First-principles data

1. Mo3WN2 [Pmm2], uniaxial strain ∥ [001]: +2%: PET-OMat-S (machine-learned potential) volume 12.2 Å³ per atom
2. TaNbIr6 [P4/mmm]: r2SCAN L* 82, CIE a* 0.00, b* coordinate in CIELAB colour space -1, C* (CIELAB color) 1
3. MgZnSn2As4 [I-4], for T = 300 K: r2SCAN+rVV10 κL along a 12 W m⁻¹ K⁻¹, κ_lat (b axis) 12 W m⁻¹ K⁻¹, lattice thermal conductivity along the c axis 12 W m⁻¹ K⁻¹
4. InAsSe3S [P1]: r2SCAN+rVV10 electric field gradient Vzz at In 6.59 ×10²¹ V/m², asymmetry parameter of the electric field gradient at In 0.23, abs(CQ) for In 123 MHz, highest-frequency In NQR line 20.4 MHz, electric field gradient Vzz at As -1.13 ×10²¹ V/m², asymmetry parameter of the electric field gradient at As 0.99
5. TaV2Rh [Ama2]: r2SCAN elastic tensor component C44 157 GPa, elastic tensor component C55 89.3 GPa, elastic tensor component C66 90.9 GPa
6. Zr4Ni [I4/m]: r2SCAN (remark: doubtful: the cells may differ in a second way, such as a distortion that only some of them made, so their differences needn't come from the stated change) avg. distance from Ni to its 8 NNs 2.791 Å
7. C18H12N2O6 [P-1]: r2SCAN+rVV10 volume 9.7 Å³ per atom
8. Sr3In2SnGe [Imm2]: PET-OMat-S (machine-learned potential) lowest zone-center optical phonon frequency (negative if imaginary) 34.34 cm⁻¹
9. LaBi2Te4I [P3m1]: optB86b-vdW volume 37.9 Å³ per atom
10. SiSe2 [I-42d], for T = 600 K: r2SCAN+rVV10 cubic anharmonic force as a percentage of the harmonic force at classical thermal displacements 22, four-phonon percentage of the total scattering rate of heat-carrying phonons 17, wave-like tunneling share of κL in percent 4
11. RuNiAu2 [P4mm]: PET-OMat-S (machine-learned potential) volume 15.1 Å³ per atom
12. PbSc2NpO8 [Cmmm]: r2SCAN per-atom electron population of the occupied Pb(6s) states 0.9, occupied Pb 6s band center relative to the valence band maximum -7.37 eV, per-atom electron population of the occupied Pb(6p) states 0.8, occupied Pb 6p band center relative to the valence band maximum -3.83 eV, per-atom electron population of the occupied Sc(3d) states 1.1, occupied Sc 3d band center relative to the valence band maximum -2.88 eV